Calculated properties

Formula  Space group  Theory  Result
InB₃O₆  C2, monoclinic  DFT-r2SCAN  second-order elastic constant C11 124 GPa; second-order elastic constant C12 99.7 GPa; second-order elastic constant C13 85.1 GPa; second-order elastic constant C22 99.3 GPa; second-order elastic constant C23 73.2 GPa; second-order elastic constant C33 245 GPa
Fe₄Y₂Ba₆O₁₅  P2/c, monoclinic  r²SCAN+U  second-order elastic constant C46 2.1 GPa